1. ThFeAsN in P4/nmm, #129: DFT (r2SCAN) net magnetization 0.0 μB per atom
2. BaLaAu2 in P21/m: DFT (r2SCAN) electronic DOS at the Fermi energy 0.89 per eV per atom
3. FeSi in Pm-3m, #221: r²SCAN + SOC (remark: The undoped crystal's own electrons and holes change the coefficient by 10 μV/K or more up to 10²¹ per cm³ at 300 K, up to 10²¹ at 600 K and up to 10²¹ at 900 K, and the second set's often at heavier doping and lower temperature too. Those values hang on the overlap, and on giving electrons and holes the same relaxation time) intrinsic σ/τ at 300 K 110 ×10¹⁸ per Ω m s, intrinsic σ/τ at 600 K 140 ×10¹⁸ per Ω m s, intrinsic σ/τ at 900 K 160 ×10¹⁸ per Ω m s
4. Mg2Ga2O2Se3 in P-3m1, #164: rev-vdW-DF2 theoretical Eg 0.0 eV
5. TbBi2O4Cl in P4/mmm, #123: DFT (r2SCAN) conduction-band Fröhlich electron–phonon coupling constant 1.48, electron polaron binding energy 71 meV, polaronic electron mass 0.38 m_e, Frohlich coupling strength for holes 2.96, polaron binding energy for holes 145 meV, hole polaron effective mass 2.1 m_e
6. Ta6AlSb in Pm-3, #200: DFT (r2SCAN) C11 296 GPa, C12 141 GPa, C44 39.6 GPa
7. Mg2Pd8Pt3 in P-1, #2: DFT (r2SCAN) free-carrier plasma frequency 2.94 eV, rms electron group velocity at EF 1.98 ×10⁵ m/s, product of electrical resistivity ρ and carrier mean free path λ 13.6 ×10⁻¹⁶ Ω m², minimum plasma frequency 2.48 eV, maximum plasma frequency 3.25 eV, ρλ product along the best axis 12.1 ×10⁻¹⁶ Ω m²
8. Ag3BiCd2O6 in C2/m, #12: HSE06 + SOC Seebeck coefficient along the most conductive principal axis at 600 K without doping -396 μV/K, Seebeck coefficient along the most conductive principal axis at 900 K without doping -276 μV/K, S (undoped, second-best conducting axis, 600 K) -331 μV/K, S (undoped, second-best conducting axis, 900 K) -211 μV/K, zero-doping Seebeck coefficient at 600 K in the third most conductive principal direction -326 μV/K, zero-doping Seebeck coefficient at 900 K in the third most conductive principal direction -192 μV/K
9. NiRh2Zn4 in I4/mmm, #139: DFT (r2SCAN) Re(ε) at 633 nm -7.8, imaginary part of the dielectric function at 633 nm 21
10. Co2Ni8Zn in C2/m, #12: r²SCAN + SOC m_orb(Co) for M ∥ b 0.071 μB
11. Y3Sc4Ir4 in Immm, 193Ir Mössbauer spectrum: DFT (r2SCAN) average isomer shift relative to Ir metal 2.56 mm/s
12. SrCa7Mn6Ti2O22 in P1: r²SCAN+U occupation n_3d per Mn atom 4.9, Mn 3d-band center vs. EF (occupied states) -4.62 eV, occupation n_3d per Ti atom 2.0, Ti 3d-band center vs. EF (occupied states) -4.79 eV, occupation n_2p per O atom 5.1, O 2p-band center vs. EF (occupied states) -3.72 eV